DFT results

- CdAu<sub>2</sub>O<sub>4</sub> (No. 70): r2SCAN meta-GGA total spin moment per formula unit 0.00 μB
- Hf<sub>3</sub>MnB<sub>7</sub> (No. 63): r2SCAN meta-GGA total spin moment per formula unit 1.68 μB
- A15 vanadium-gallium (No. 223): DFT (PBEsol) (remark: other calculations of this phase find no net moment) total spin moment per formula unit 0.59 μB
- LaFeN<sub>2</sub> (No. 152): r2SCAN meta-GGA total spin moment per formula unit 0.00 μB
- KMoF<sub>4</sub> (No. 43): r2SCAN meta-GGA total spin moment per formula unit 0.00 μB
- LaTa<sub>3</sub>O<sub>9</sub> (No. 164): r2SCAN meta-GGA total spin moment per formula unit 0.00 μB
- BaCaMg<sub>2</sub>Rh (No. 123): r2SCAN meta-GGA total spin moment per formula unit 0.00 μB
- RhMoO5 (Pmma): DFT (PBEsol) total spin moment per formula unit 0.36 μB